Simulation summary

Task: estimate the MACE-MPA-0 (machine-learned potential) result for Lu2FeZnO6 (R-3).
Answer: elastic tensor component C44 33.44 GPa, ν_VRH 0.333, aggregate compressional wave velocity V_P 4.598 km/s, S-wave velocity of the polycrystalline material 2.301 km/s and Debye temperature Θ_D from the average sound velocity 337.8 K

Q: What does r2SCAN meta-GGA give for Ba13Nb14O42 (P-1)?
A: The per-atom electron population of the occupied Ba(5p) states is 5.9, the DOS-weighted average of E − E_F over occupied Ba 5p states is -13.79 eV, the per-atom electron population of the occupied Nb(4d) states is 2.9, the DOS-weighted average of E − E_F over occupied Nb 4d states is -5.25 eV, the per-atom electron population of the occupied O(2p) states is 5.0 and the DOS-weighted average of E − E_F over occupied O 2p states is -5.55 eV.

Q: What does rVV10 give for a two-dimensional structure of PbZnSeTe (P3m1) (1L)?
A: The cleaving energy is 0.37 J/m2.

Q: What does r2SCAN+U give for ZnNi2F6 (P4_2/mnm)?
A: The average electron effective mass is 0.53 m_e.

Q: What does r2SCAN+U give for InVCl2F (P4/mmm)?
A: The principal EFG component V_zz at the In site is -0.78 ×10²¹ V/m², the In-site field-gradient asymmetry parameter is 0.00, the magnitude of C_Q(In) is 14.6 MHz, the highest zero-field quadrupole resonance frequency of the In nuclei is 2.43 MHz, the principal EFG component V_zz at the V site is -6.24 ×10²¹ V/m² and the V-site field-gradient asymmetry parameter is 0.00.

Q: What does PET-OMat-S (machine-learned potential) give for Ti4AlC2N3 (R3m)?
A: The G_VRH is 167.8 GPa, the Hill-averaged Young's modulus is 411.1 GPa, the elastic tensor component C11 is 470.5 GPa, the elastic tensor component C12 is 138.1 GPa, the elastic tensor component C13 is 132.7 GPa and the elastic tensor component C33 is 498.1 GPa.

Task: estimate the HSE06 hybrid DFT result for Sc2AuAl (P4/mmm) (remark: without LO-TO splitting).
Answer: ω_max(Γ) 271 cm-1

Task: estimate the HSE06 hybrid DFT result for Cs2SrCdI6 (R3).
Answer: theoretical smallest direct gap 3.66 eV

Q: What does r2SCAN meta-GGA give for YMn2Si2 (I4/mmm)?
A: The mean Bader charge on yttrium atoms is 1.68 e, the mean Bader charge on manganese atoms is 0.13 e and the mean Bader charge on silicon atoms is -0.97 e.

Task: estimate the r2SCAN+SOC result for n-type conduction in CaAg2SnS4 (I-42m).
Answer: max. power factor/τ (T = 300 K) 2.0 ×10¹⁰ W/(m K² s), max. power factor/τ (T = 600 K) 5.4 ×10¹⁰ W/(m K² s) and max. power factor/τ (T = 900 K) 9.4 ×10¹⁰ W/(m K² s)

Q: What does r2SCAN+U give for Fe5O8 (P4_332)?
A: The V/N is 11.1 Å^3/atom.

Q: What does r2SCAN+rVV10 give for La6CBi2 (Fm-3m)?
A: The La-site field-gradient asymmetry parameter is 0.00, the principal EFG component V_zz at the C site is 0.00 ×10²¹ V/m² and the principal EFG component V_zz at the Bi site is 0.00 ×10²¹ V/m².

Task: estimate the HSE06+SOC result for n-type conduction in BaGaAlSe4 (P4/nbm).
Answer: absolute Seebeck coefficient S(T = 300 K) at doping level N = 1e+18 cm⁻³ -354 uV/K, absolute Seebeck coefficient S(T = 300 K) at doping level N = 1e+19 cm⁻³ -170 uV/K and absolute Seebeck coefficient S(T = 300 K) at doping level N = 1e+20 cm⁻³ -47 uV/K

Q: What does r2SCAN+rVV10 give for ScMgPS (Pnma)?
A: The calculated density is 2.95 g/cm3, the energy above the convex hull of competing phases is 122 meV atom⁻¹ and the atomisation energy per atom is 4.75 eV atom⁻¹.

Task: estimate the r2SCAN meta-GGA result for InPuO4 (Cmmm).
Answer: average electron effective mass 9.90 m_e

Task: estimate the r2SCAN meta-GGA result for MgRhSi2 (Cmcm).
Answer: Rh 4d projected DOS at the Fermi level (states/eV per Rh atom) 0.28 and Si 3p projected DOS at the Fermi level (states/eV per Si atom) 0.29